With r2SCAN meta-GGA, we obtain for a neutral vacancy on the Si sublattice in danburite (CaSi2B2O8) (Si-rich regime) a change in total magnetization of 0.0 μ_B.
With r2SCAN meta-GGA, we obtain for Cs3RbRe2O8 (space group C2/m) a formation energy relative to the convex hull of 30 meV atom⁻¹, an energy of cohesion of 4.83 eV/atom, a density of 5.16 g/cm³ and a ΔE_f with SOC of -1.918 eV/atom.